Calculations on Cu2CdSiTe2Se2 [Fmm2, no. 42] with r2SCAN yield a temperature coefficient of the valence band edge at 300 K (fixed lattice) of 0.02 meV/K, a ZPR_v at fixed lattice constants of 10 meV and a valence band edge shift at 300 K (fixed lattice) of 13 meV.
With r2SCAN+U, we obtain for Na2FeTeO6 [R3, no. 146] a closest Te–O contact distance of 1.92 Å, a closest Fe–O contact distance of 1.94 Å and a closest Na–O contact distance of 2.28 Å.
With r2SCAN+rVV10, we obtain for Bi2SbTe [R-3m, no. 166] a Bi 6s orbital occupancy per atom of 1.9, a Bi 6s-band center vs. E_F (occupied states) of -11.20 eV, a Bi 6p orbital occupancy per atom of 2.9, a Bi 6p-band center vs. E_F (occupied states) of -3.37 eV, a Sb 5s orbital occupancy per atom of 1.7 and a Sb 5s-band center vs. E_F (occupied states) of -9.38 eV.
With r2SCAN+U, we obtain for Tl2NiGeO4 [P-1, no. 2] an atomic volume of 16.6 Å³/atom.